At the DFT-r2SCAN level, monoclinic Tl$_2$K$_2$Rb$_3$CsTe$_4$ (space group Pm, #6) shows a lowest optical phonon at the zone centre (negative if imaginary) of 15.51 cm⁻¹.
At the r²SCAN+U level, usovite-type Fe$_2$MnCaBa$_2$F$_{14}$ shows a net moment of 0.25 μB per atom.
At the DFT (LDA) level, monoclinic Ca$_4$LaO$_{10}$B$_3$ (space group Cm, #8) shows an energy of formation of -3.29 eV per atom.
According to DFT-r2SCAN, a monoclinic Au-Sn compound AuSn(110) slab (space group P2$_1$/m, #11) (terminated by AuSn over AuSn) has a tensile surface stress averaged over directions of 1.8 N/m.
According to DFT-PBEsol, tetragonal Ti-Co-Pt compound Ti$_6$CoPt (space group I4/mmm, #139) has a lowest optical phonon at the zone centre (negative if imaginary) of 95.29 cm⁻¹.
At the SevenNet-l3i5+D3(BJ) (machine-learned potential) level, orthorhombic InGaS$_3$ (indium gallium sulfide) (space group Cmc2$_1$, #36) ((010) plane strained biaxially by -2.4%) shows a volume of 21.6 Å³ per atom.
At the DFT-r2SCAN level, hexagonal Ca-Pt-In compound CaPt$_4$In$_6$ (space group P$\bar{6}$m2, #187) shows a field gradient Vzz (Ca) of -1.17 ×10²¹ V/m², a field gradient's asymmetry (Ca) of 0.00, a quadrupole coupling size (Ca) of 1.15 MHz and a highest NQR line (Ca) of 0.246 MHz.
According to DFT-r2SCAN, Ti5NbIn2 (space group I4/mmm) has an electrons per atom (filled shells, In 5p) of 2.6 and a band centre from the Fermi level (filled shells, In 5p) of -2.52 eV.
According to DFT-HSE06, orthorhombic Cr-Fe-Pd-Au compound CrFePd$_8$Au$_2$ (space group Fmmm, #69) (remark: not the ground state) has a net moment of 0.67 μB per atom.
At the DFT-r2SCAN level, Ti2Ni3In2 (space group R-3m) shows a plasma frequency of 1.72 eV, a rms Fermi velocity of 1.95 ×10⁵ m/s, a resistivity times mean free path of 36.4 ×10⁻¹⁶ Ω m², a lowest plasma frequency of 1.65 eV, a highest plasma frequency of 1.87 eV and a resistivity times mean free path along best axis of 28.2 ×10⁻¹⁶ Ω m².
At the DFT-r2SCAN level, tetragonal CrNi$_{12}$Sb$_3$ (chromium nickel antimonide) (space group P4/mmm, #123) shows an electrons per atom (filled shells, Sb 5p) of 3.6 and a band centre from the Fermi level (filled shells, Sb 5p) of -5.49 eV.
At the DFT-r2SCAN level, BaFe2Se4 (space group I4/m) shows an electron density of states mass of 6.4 m_e, an effective density of conduction states at 300 K of 4.1e+20 per cm³, a distance to the next conduction band of its spin of 0.06 eV, a hole mass of 1.5 m_e, a hole density of states mass of 6.1 m_e and an effective density of valence states at 300 K of 3.8e+20 per cm³.
At the DFT-r2SCAN level, Ce2MnO2Te2 (space group C2/m, no. 12) shows a sizes of spin moments (with spin-orbit coupling, Ce) of 0.93 μB and a sizes of spin moments (with spin-orbit coupling, Mn) of 3.94 μB.
According to DFT-r2SCAN, tetragonal Mn$_4$Fe$_{10}$AlB$_4$ (manganese iron aluminum boride) (space group P$\bar{4}$2m, #111) has a shear modulus of 103 GPa and a Young's modulus of 259 GPa.
At the HISS+SOC level, a sheet of PoSbBr (space group P3m1) (1 layer) (remark: doubtful) shows a surface ionization energy of 6.68 eV.
According to DFT-r2SCAN, hexagonal La$_2$NS (space group P6$_3$/mmc, #194) has a bulk modulus of 101 GPa.
According to DFT-r2SCAN, tetragonal Ti-Mn-Al compound Ti$_3$Mn$_2$Al (space group P4/mmm, #123) has a resistivity times mean free path along worst axis of 54.5 ×10⁻¹⁶ Ω m².
At the WC level, trigonal ScInPbBr$_6$ (scandium indium lead bromide) (space group P312, #149) shows an energy of formation of -1.53 eV per atom.
According to r²SCAN+rVV10, amorphous TiO$_2$-TeO$_2$ (29 mol% TiO$_2$, balance TeO$_2$) (remark: a learned potential made the glass) has a Cahill-Pohl minimum thermal conductivity at 300 K of 0.69 W/(m K), a Cahill-Pohl minimum thermal conductivity at high temperature of 0.73 W/(m K), a longitudinal speed of sound of 3.65 km/s and a transverse speed of sound of 2.09 km/s.
At the DFT-r2SCAN level, Ca2SnF8 (space group C2/m) shows a lowest optical phonon at the zone centre (negative if imaginary) of 109.2 cm⁻¹, a mean electronic relative permittivity of 2.166 and a long-wavelength refractive index (mean over directions) of 1.472.
At the r²SCAN+rVV10 level, K4ZnAs2 (space group R-3m) shows a mean on site force constant (K) of 26 N/m, a mean on site force constant (Zn) of 122 N/m and a mean on site force constant (As) of 87 N/m.
According to DFT-PBEsol, Ag substituting for Ru in MgRu2Ge2 (space group I4/mmm) (1 in 10) has a substitution energy of 0.81 eV.
According to DFT-r2SCAN, Ca3Cu2Ge4 (space group C2/m) has a volume of 21.3 Å³ per atom.
According to r²SCAN+rVV10, tetragonal CdHgGeSe$_4$ (space group I$\bar{4}$, #82) has a gap slope with pressure of 16.6 meV/GPa, a calculated gap slope with log volume of -0.63 eV, a calculated least direct gap slope with log volume of -0.63 eV and a hydrostatic bulk modulus of 37.8 GPa.
According to DFT-HSE06, orthorhombic Ti$_3$HfC$_4$ (titanium hafnium carbide) (space group Cmmm, #65) ((001) plane strained biaxially by -1%) has a calculated band gap of 0.00 eV.
At the DFT-r2SCAN level, cubic BAs shows a Poisson's ratio (Hill average) of 0.136, a longitudinal speed of sound in a polycrystal of 7.908 km/s, a transverse speed of sound in a polycrystal of 5.134 km/s and an elastic Debye temperature of 700.5 K. Experimentally, it has a Poisson's ratio of 0.22 (cubic) and a Debye temperature of 800 K (zincblende).
At the DFT-r2SCAN level, Ti$_4$AlN$_3$ MAX phase shows a shear modulus of 164 GPa and a Young's modulus of 391 GPa. Experimentally, it has a shear modulus of 127 GPa (polycrystal, under 1 vol% TiN) and a Young's modulus of 310 GPa.
According to r²SCAN+SOC, CrPt6Ag (space group P4/mmm) has an orbital moments (spins along a, Cr) of 0.128 μB.
At the DFT-HSE06 level, orthorhombic K$_3$PO$_4$ (space group Pnma, #62) shows a calculated least direct gap of 5.82 eV and a calculated band gap with spin-orbit coupling of 5.82 eV.
According to r²SCAN+SOC, hexagonal ZnTe (zinc telluride) (space group P6$_3$mc, #186) has a undoped conductivity over relaxation time (900 K) of 0.00016 ×10¹⁸ per Ω m s.
At the r²SCAN+rVV10 level, amorphous HfO$_2$-PbO-SiO$_2$ (molar ratio 65:25:10) (remark: a learned potential made the glass; this method failed its lab check; its conductivities tend to be low) shows a Allen-Feldman thermal conductivity (600 K) of 0.704 W/(m K).
According to DFT-r2SCAN, Sc4SnAsTe2 (space group P2/m) has an elastic constant (C46) of 15.7 GPa.